triclinic V$_{2}$Ba$_{2}$O$_{7}$ [P$\bar{1}$], gap: own, wavelength: 224, period: 116, width: 35, height: 174 by Meep, on r2SCAN => wire-grid PER at 224 nm 20.4 dB, transmittance of the wire-grid polariser at a wavelength of 224 nm 37 %